monoclinic As2GeO4 (P2_1/c, no. 14) | r2SCAN | conduction-band effective mass: 1.20 mₑ
cubic scandia (Ia-3, no. 206), pair made of nitrogen substituting for oxygen and silicon substituting for scandium | HSE06 | ε(4+/5+) − E_v: 0.77 eV | E_c − ε(4+/5+): 4.93 eV | ε(3+/4+) − E_v: 1.49 eV | E_c − ε(3+/4+): 4.21 eV | ε(2+/3+) − E_v: 1.86 eV | E_c − ε(2+/3+): 3.83 eV